Calculated properties

Calculations on La₄AsS₇ (space group P4̄m2) with r2SCAN yield a formation enthalpy of -2.02 eV atom⁻¹.
Calculations on HfTaW₄ (space group Cmmm) with PBEsol yield a formation enthalpy of -0.05 eV atom⁻¹.
With r²SCAN+rVV10, we obtain for CeUH₂Cl₄ (space group P6̄m2) a formation enthalpy of -1.89 eV atom⁻¹.
With r2SCAN, we obtain for Ti₃Sn₇O₂₀ (space group Cmmm) a formation enthalpy of -2.28 eV atom⁻¹.